DFT results

* YCo2Si2 (I4/mmm): PET-OMAD-S (machine-learned potential) volume of the conventional unit cell (Z = 2) 141.9 Å³
* Ag2CO3 (C2/m, monoclinic): GGA-PBE unit cell volume (Z = 4) 336.5 Å³
* LiGaCl4 (C2/m, monoclinic): PBE+D3(BJ) unit cell volume 252.8 Å³, number of atoms in the cell 12
* zinc blende AlN: PBE+D3(BJ) volume of the unit cell (Z = 4) 83.78 Å³
* Li2ReI6 (P-31m, trigonal): r²SCAN+rVV10 (remark: not the ground state) conventional cell volume 295.8 Å³, number of formula units Z 1
* Ru7Nb3O20 (Cmm2, orthorhombic): r²SCAN cell volume V 656.4 Å³, number of formula units Z 2
* La5Sb4S (R-3m): r²SCAN unit cell volume (hexagonal axes) 996.9 Å³, number of formula units Z 3, volume per atom 33.23 Å³
* Fr4HgAsP (P21/m, monoclinic): r²SCAN unit cell volume 683.8 Å³, number of atoms in the cell 14, volume per atom 48.84 Å³
* LiMn2Al (F-43m, cubic): r²SCAN volume of the conventional unit cell 224.3 Å³, number of formula units Z 4
* CdInGaTe4 (I-4, tetragonal): r²SCAN cell volume (14 atoms) 480.3 Å³
* Cu2OS (R-3m, rhombohedral): GGA-PBE volume of the conventional unit cell (hexagonal axes) 142.5 Å³, number of formula units Z 3
* NbCo3Al2 (P4/mmm): r²SCAN+rVV10 unit cell volume 72.27 Å³, number of formula units Z 1, volume per atom 12.04 Å³